Simulation summary

LiSi3P3 (Pbam, orthorhombic) by r2SCAN -> unit cell volume 548.0 Å³, number of atoms in the cell 28
Hf3N4 (I-43d, cubic) by PBEsol -> unit cell volume 423.1 Å³, number of formula units Z 4, volume per atom 15.11 Å³
YScTl2Se4 (P1, triclinic) by PET-MAD-S 1.6 (machine-learned potential) -> unit cell volume 664.2 Å³, number of atoms in the cell 24
Cu2MnV3O8 (P31c, trigonal) by PBE+U -> unit cell volume 311.4 Å³, number of atoms in the cell 28
CrCoSb2 (P-3m1, trigonal) by r2SCAN -> unit cell volume (Z = 1) 74.56 Å³
CdPd7Se16O40 (P-1) by HSE06+D3 -> unit cell volume (64 atoms) 922.2 Å³, volume per atom 14.41 Å³
LiAgF6 (R-3, rhombohedral) by r2SCAN -> unit cell volume (hexagonal axes) 285.4 Å³, number of atoms in the cell 24, volume per atom 11.89 Å³
Na4BaP2 (R-3m, rhombohedral) by r2SCAN -> unit cell volume (hexagonal axes, Z = 3) 531.7 Å³, volume per atom 25.32 Å³
TaNbMo2As8 (Pm, monoclinic) by HSE06 -> unit cell volume 206.2 Å³, number of formula units Z 1
NbIr4Al5 (P4/mmm, tetragonal) by r2SCAN -> unit cell volume 140.5 Å³, number of atoms in the cell 10
zinc-blende SiGe (F-43m, cubic) by r2SCAN -> unit cell volume 170.4 Å³, number of formula units Z 4
Cu2Ga2Al (Pmmn) by r2SCAN -> unit cell volume (Z = 2) 146.5 Å³
Cu3In2AlO6 (C2/m, monoclinic) by MACE-MPA-0 (machine-learned potential) -> unit cell volume (Z = 2) 310.8 Å³, volume per atom 12.95 Å³
Cd2TeSe (P-4m2, tetragonal) by PBE+U+D3(BJ) -> unit cell volume 125.9 Å³, number of formula units Z 1
TiNb7 (P2/m, monoclinic) by r2SCAN -> unit cell volume (8 atoms) 142.7 Å³
Li8PbO6 (R-3, rhombohedral) by PBE -> unit cell volume (hexagonal axes, Z = 3) 428.8 Å³
Hf2WN3 (Immm, orthorhombic) by PBEsol -> unit cell volume 130.8 Å³, number of atoms in the cell 12
TlAt5 (Cm, monoclinic) by r²SCAN+rVV10 -> unit cell volume 570.4 Å³, number of atoms in the cell 12
ulexite (NaCaB5O6(OH)6·5H2O) by PBE0 -> unit cell volume 685.6 Å³, number of formula units Z 2
AuMgPt4 (P-6) by SevenNet-0 (machine-learned potential) -> unit cell volume (Z = 1) 96.81 Å³
Cr4CN3 (Cmmm, orthorhombic) by MACE-MPA-0 (machine-learned potential) (remark: not the ground state) -> unit cell volume 131.6 Å³, number of atoms in the cell 16, volume per atom 8.228 Å³
Na2SO4 (I-42m, tetragonal) by PBE -> unit cell volume (14 atoms) 233.5 Å³, volume per atom 16.68 Å³
Pb3SSeTe (C2/m, monoclinic) by r²SCAN+rVV10 -> unit cell volume 711.4 Å³, number of atoms in the cell 24
alpha′-NaV2O5 by r2SCAN -> unit cell volume (Z = 2) 194.1 Å³
EuTe (P63/mmc, hexagonal) by r²SCAN+rVV10 -> unit cell volume (Z = 2) 140.6 Å³, volume per atom 35.14 Å³
Rb3Cl2Br (P-3m1, trigonal) by optB88-vdW -> unit cell volume 190.6 Å³, number of atoms in the cell 6
USnS4 (C2/m, monoclinic) by r²SCAN+rVV10 -> unit cell volume 311.9 Å³, number of formula units Z 2
Zn3InAlO6 (R3m, rhombohedral) by LDA -> unit cell volume (hexagonal axes, Z = 3) 367.7 Å³
anti-Ruddlesden–Popper Ca4As2O (I4/mmm) by r2SCAN -> unit cell volume 316.3 Å³, number of atoms in the cell 14
CdCrO4 (Cmcm, orthorhombic) by r²SCAN+rVV10 -> unit cell volume 335.8 Å³, number of atoms in the cell 24
MnCo2In (Fm-3m, cubic) by PET-OMat-S (machine-learned potential) -> unit cell volume 212.7 Å³, number of formula units Z 4
Zn4S3Se (P3m1, trigonal) by r²SCAN+SOC -> unit cell volume 162.8 Å³, number of formula units Z 1